When Rb3CrCl6 (R-3c) (at 300 K) is calculated with r2SCAN+U+rVV10, the force from third-order IFCs as % of that from second-order IFCs at classical thermal displacements is 23, the four-phonon share of heat-carrying phonon scattering in per cent is 12 and the percentage of lattice thermal conductivity from wave-like tunnelling is 22.